DFT results

We ran r2SCAN on Ta6NiAu [Pm-3, No. 200] and found that its theoretical energy gap including spin-orbit interaction is 0.00 eV.